{"compound": "Tl2BeF4 (100) covered by MoN (11-20)", "method": "r²SCAN+rVV10 with HSE06 band edges", "remark": "this method failed a lab check: a barrier's change between two metals on one substrate", "electron barrier [eV]": 1.18, "hole barrier [eV]": 3.89}
{"compound": "Cu2ZnSnSe3S", "space_group": "Cm", "method": "r²SCAN + SOC", "remark": "The undoped crystal's own electrons and holes change the coefficient by 10 μV/K or more up to 10¹⁹ per cm³ at 300 K, up to 10²⁰ at 600 K and up to 10²⁰ at 900 K, and the second set's often at heavier doping and lower temperature too. Those values, of which some even have their sign reversed, hang on the gap, and on giving electrons and holes the same relaxation time. r2SCAN usually makes a gap too narrow. HSE06 gives these bands a gap of 0.68 eV", "undoped conductivity over relaxation time (best conducting, 300 K) [×10¹⁸ per Ω m s]": 0.47, "undoped conductivity over relaxation time (best conducting, 600 K) [×10¹⁸ per Ω m s]": 1.5, "undoped conductivity over relaxation time (best conducting, 900 K) [×10¹⁸ per Ω m s]": 3.4, "undoped conductivity over relaxation time (second, 300 K) [×10¹⁸ per Ω m s]": 0.33, "undoped conductivity over relaxation time (second, 600 K) [×10¹⁸ per Ω m s]": 1.3, "undoped conductivity over relaxation time (second, 900 K) [×10¹⁸ per Ω m s]": 3.1}
{"compound": "La3SbTe2", "space_group": "P-3m1", "method": "r²SCAN+rVV10", "plasma frequency [eV]": 4.06, "rms Fermi velocity [×10⁵ m/s]": 6.39, "resistivity times mean free path [×10⁻¹⁶ Ω m²]": 19.7, "lowest plasma frequency [eV]": 3.93, "highest plasma frequency [eV]": 4.12, "resistivity times mean free path along best axis [×10⁻¹⁶ Ω m²]": 19.1}
{"compound": "Sb in place of As at the interface of Al0.25Ga0.75As on GaAs(001)", "system": "1.56×10¹⁴ per cm²", "method": "r2SCAN", "energy relative to the main interface site (in place of As, in the interior of GaAs) [eV]": 0.00, "energy relative to the main interface site (in place of As, in the eighth atomic layer of GaAs) [eV]": 0.00, "energy relative to the main interface site (in place of As, in the fourth atomic layer of GaAs) [eV]": 0.00, "energy relative to the main interface site (in place of As, in the second atomic layer of GaAs) [eV]": 0.00, "energy relative to the main interface site (in place of As, in the first atomic layer of Al0.25Ga0.75As) [eV]": 0.08, "energy relative to the main interface site (in place of As, in the interior of Al0.25Ga0.75As) [eV]": 0.08}